| compound | space group | system | method | remark | result |
|---|---|---|---|---|---|
| La2Te3 | I-42d | - | r2SCAN+rVV10 | - | cell volume per atom 33.7 Å3/atom |
| LaScSe2 | R-3m | (11-20) surface, 7.9 Å film | HSE | doubtful: it includes the strain energy of another functional's geometry | E$_{surf}$ 0.86 J/m^2 |